Simulation summary

[DFT-HSE06] O66.67Zr33.33 glass, Pt interstitial (Pt_i) (remark: this method missed its lab check; a learned potential made the glass): site-to-site standard deviation of the vertical transition level (-1 → 0) relative to the valence band maximum = 0.64 eV
[HSE06 with spin–orbit coupling] BaZnSi (P63/mmc, hexagonal), free holes: (S²σ/τ)_max at T = 600 K = 1.1 ×10¹⁰ W/(m K² s), (S²σ/τ)_max at T = 900 K = 4.4 ×10¹⁰ W/(m K² s)
[DFT-r2SCAN] NbPd2Au (Pmmn, orthorhombic): colour parameter L* = 80, CIE 1976 a* coordinate = 0.00, CIE 1976 b* coordinate = 2, colour coordinate C* (CIELAB) = 2
[DFT-r2SCAN] SrAg6Al4Ge2O12 (Cm, monoclinic): lowest of the three principal plasma energies = 0.01 eV, intermediate-to-maximum principal plasma frequency ratio = 1, solar absorptance of a flat surface = 51 %, daylight transmittance at a film thickness of 10 nm = 98 %, plasmonic FOM (−Re ε/Im ε) at 633 nm = 0.00, R(633 nm) = 59 %